β-Sn in I4<sub>1</sub>/amd, No. 141 / DFT (PBEsol) / unit cell volume: 107.4 Å³ / number of atoms in the cell: 4